Calculated properties

Sr2Ag4SbAs3 in P-4m2 | r²SCAN | reflectance at a wavelength of 450 nm 37 % | reflectance at a wavelength of 550 nm 34 % | reflectance at a wavelength of 633 nm 34 % | reflectance at a wavelength of 650 nm 35 %
K3Li(SeO4)2 in P-3m1 | r²SCAN | E_hull 25 meV atom⁻¹ | cohesive energy Ec 3.81 eV/atom | theoretical density 3.26 g cm⁻³
PrCo5P3 in Pnma, orthorhombic | r²SCAN | cell volume per atom 12.6 Å³/atom
Au2Ga2SeTe3 in C2 | GGA-PBEsol | cell volume per atom 28.1 Å³/atom
ZrTa(PO4)3 in R3c, rhombohedral | r²SCAN | Raman shift of the strongest line 987 cm⁻¹ | strongest Raman peak area as % of total spectral area 11 | differential Raman cross section per unit volume of the strongest line 39 ×10⁻⁹ per cm per sr | sum of the scattering efficiencies of all Raman lines 350 ×10⁻⁹ per cm per sr | average high-frequency dielectric constant ε∞ 2.97
K2ZnV2O7 in P-421m, temperature: 300 | HSE | largest principal value of the lattice thermal conductivity tensor at 300 K (HSE06, phonon BTE) 1.11 W/m·K | mean lattice contribution to the thermal conductivity at 300 K with all elements monoisotopic (Boltzmann equation, HSE06) 0.94 W/m·K | HSE06-BTE ratio of four-phonon to total scattering for heat-conducting modes at T = 300 K 26.5 % | Λ50 at 300 K (phonon BTE, HSE06) 8.3 nm | lattice thermal conductivity along the a axis at 300 K from the Boltzmann transport equation with HSE06 1.11 W/m·K | κL along b at 300 K (BTE, HSE06) 1.11 W/m·K
Y3Ni6Ge2 in Im-3m, cubic | r²SCAN | interstitial electron count per f.u. 0.24
CrPt2Au in P4/mmm, tetragonal | r²SCAN + spin-orbit coupling | spin magnetization 0.64 T
SrSn(SO4)2 in P-3, trigonal | r²SCAN | electric field gradient (EFG) Vzz at strontium nuclei -6.96 ×10²¹ V/m² | EFG asymmetry parameter η at the Sr site 0.00 | absolute value of eQV_zz/h at the strontium nucleus 51.4 MHz | highest NQR transition frequency for Sr 8.56 MHz | electric field gradient (EFG) Vzz at tin nuclei -3.89 ×10²¹ V/m² | EFG asymmetry parameter η at the Sn site 0.00
LiBaNpSe3 in Cmcm | r²SCAN+rVV10 | band center ε_4p − E_VBM of occupied Se states -2.85 eV
VFe6Si in P4/mmm | r²SCAN | electric field gradient (EFG) Vzz at vanadium nuclei -0.05 ×10²¹ V/m² | EFG asymmetry parameter η at the V site 0.00 | absolute value of eQV_zz/h at the vanadium nucleus 0.061 MHz | highest NQR transition frequency for V 0.013 MHz | electric field gradient (EFG) Vzz at silicon nuclei 0.16 ×10²¹ V/m² | EFG asymmetry parameter η at the Si site 0.00
CoRhAsO6 in P-31c, trigonal | r²SCAN+U | electric field gradient (EFG) Vzz at cobalt nuclei 7.38 ×10²¹ V/m² | EFG asymmetry parameter η at the Co site 0.00 | absolute value of eQV_zz/h at the cobalt nucleus 74.9 MHz | highest NQR transition frequency for Co 16.1 MHz | electric field gradient (EFG) Vzz at rhodium nuclei 1.38 ×10²¹ V/m² | EFG asymmetry parameter η at the Rh site 0.00